Calculated properties

According to r2SCAN meta-GGA, RbNdO2 in R-3m has an ionisation energy of a hydrogen-like donor of 55.54 meV, a donor Bohr radius of 8.0 Å and an ε_static (point-charge screening) of 16.4.